First-principles data

A15 Nb3Te by r2SCAN => calculated density 9.20 g/cm3, signed distance to the hull of all other phases (positive above) 43 meV/atom, DOS at the Fermi level 0.51 per eV per atom
AgMgSc2 [P4mm, no. 99] by r2SCAN => shortest Mg–Ag bond length 2.89 Å, shortest Sc–Ag bond length 2.95 Å, shortest Sc–Mg bond length 3.12 Å
C16H12N2O6Zn [P-1] by r2SCAN+rVV10 => electron mass 12° off the a-axis 1.9 m₀, effective electron mass at 18° to the b* axis 4.3 m₀
TiFe2Co [F-43m] by r2SCAN => wavelength of the dip in R(λ) 410 nm, dip reflectance 51 %
AlAu3Cu4 [Immm, no. 71] by r2SCAN => plasma frequency 6.43 eV, √⟨v_F²⟩ 9.78 ×10⁵ m/s, figure of merit ρ_0λ 12.1 ×10⁻¹⁶ Ω m², lowest Drude plasma frequency 5.53 eV, maximum Drude plasma frequency 7.06 eV, product of bulk resistivity and mean free path (ρ_0λ) along the optimal axis 10.3 ×10⁻¹⁶ Ω m²
C16H18ClNO3 [P2_1, no. 4] by r2SCAN+rVV10 => formation energy from the elements -0.24 eV/atom
Ca2O18Ru7 [P-1, no. 2] by r2SCAN shifted to the HSE06 gap => n (λ = 589 nm, E at 34° to b) 3.15, refractive index for 589 nm light polarised at an angle of 24° to the a-axis 3.50, refractive index at 28° from [001] at a wavelength of 589 nm 5.10
Np3S8Tl4Y [R-3m, no. 166] by r2SCAN+rVV10 => effective mass of electrons 1.10 m₀
CaCu8P4 [I4/m, no. 87] by r2SCAN => imaginary part of the dielectric constant due to interband transitions at 0.5 eV 35, imaginary part of the dielectric constant due to interband transitions at 0.75 eV 13, imaginary part of the dielectric constant due to interband transitions at 1 eV 8.8, imaginary part of the dielectric constant due to interband transitions at 1.25 eV 11, imaginary part of the dielectric constant due to interband transitions at 1.5 eV 14, imaginary part of the dielectric constant due to interband transitions at 2 eV 13
Ba2LuAg5S6 [C2/m] by r2SCAN => average Ag Bader charge 0.34 e, average Ba Bader charge 1.48 e, average Lu Bader charge 2.01 e, average S Bader charge -1.12 e
CuNbNiRu [P-1, no. 2] by HSE12s => V/N 13.1 A^3/atom
Fr2Sb2Si [Ibam, no. 72] by r2SCAN+rVV10 => V/N 43.7 A^3/atom